Q: What does r2SCAN give for orthorhombic Ca2Co2GaGe5 (Ibam) (spin polarization neglected)?
A: The average volume per atom is 17.9 Å^3/atom.